Computed values

Compound	Space group	Theory	ΔEf [eV per atom]
WSn2S6	C2/m	rev-vdW-DF2	-0.49